DFT results

formula; symmetry; case; method; result; lab value
MgTi4Co5; R-3m; no spin; r2SCAN; "volumetric mass density 6.58 g/cm^3; crystal binding energy relative to isolated atoms 4.61 eV/atom; total DOS at the Fermi energy 1.281 per eV per atom"; -
AlRh2Ca2; C2/c; -; r2SCAN; "volumetric mass density 5.02 g/cm^3; energy relative to competing phases 10 meV atom⁻¹; crystal binding energy relative to isolated atoms 4.39 eV/atom; total DOS at the Fermi energy 0.39 per eV per atom"; -
K3CuO2; P41212; -; r2SCAN; "volumetric mass density 2.88 g/cm^3; energy relative to competing phases 5 meV atom⁻¹; crystal binding energy relative to isolated atoms 3.21 eV/atom"; -
NiGeF6; R-3; -; r2SCAN; "volumetric mass density 4.45 g/cm^3; energy relative to competing phases -89 meV atom⁻¹; crystal binding energy relative to isolated atoms 4.24 eV/atom"; -
AlNaTe2; P-1; -; r2SCAN; "volumetric mass density 3.87 g/cm^3; energy relative to competing phases 8 meV atom⁻¹; crystal binding energy relative to isolated atoms 3.13 eV/atom"; -
MnCoCa2Si2O10; P-1; -; r2SCAN; "volumetric mass density 3.93 g/cm^3; energy relative to competing phases 38 meV atom⁻¹; crystal binding energy relative to isolated atoms 5.72 eV/atom"; -
Bi2CoO5; Pmc21; -; r2SCAN+U+rVV10; "volumetric mass density 8.76 g/cm^3; energy relative to competing phases 81 meV atom⁻¹"; -
Sc3SbTe2; R-3m; -; r2SCAN; "volumetric mass density 5.53 g/cm^3; energy relative to competing phases -2 meV atom⁻¹; crystal binding energy relative to isolated atoms 4.48 eV/atom; total DOS at the Fermi energy 0.49 per eV per atom"; -
Ba2Pd12Ge7; P-6; -; r2SCAN; "volumetric mass density 9.25 g/cm^3; energy relative to competing phases 46 meV atom⁻¹; crystal binding energy relative to isolated atoms 4.41 eV/atom; total DOS at the Fermi energy 0.50 per eV per atom"; -
Ga3Nb8N4; P-6m2; -; r2SCAN; "volumetric mass density 7.84 g/cm^3; energy relative to competing phases 133 meV atom⁻¹; crystal binding energy relative to isolated atoms 6.07 eV/atom; total DOS at the Fermi energy 0.30 per eV per atom"; -
LaSr2Si; Pnma; -; r2SCAN; "volumetric mass density 3.75 g/cm^3; energy relative to competing phases 127 meV atom⁻¹; crystal binding energy relative to isolated atoms 3.34 eV/atom; total DOS at the Fermi energy 0.33 per eV per atom"; -
alpha-molybdenum disilicide; -; -; r2SCAN; "volumetric mass density 6.30 g/cm^3; energy relative to competing phases -147 meV atom⁻¹; crystal binding energy relative to isolated atoms 5.45 eV/atom; total DOS at the Fermi energy 0.07 per eV per atom"; density 6.24 g/cm³ (tetragonal, X-ray density)